Simulation summary

Li4Zn3CdAs4 in P-43m was studied in PBE+D3(BJ)+U, where its unit cell volume equals 207.5 Å³ and its number of formula units Z equals 1.